DFT results

Ba6 I3 P2 Sb1 [C2/m] by r2SCAN+rVV10 -> energy above hull (E_hull) 6 meV/atom, cohesion energy 3.99 eV atom⁻¹, ρ_calc 4.61 g/cm^3, formation energy with SOC -1.685 eV atom⁻¹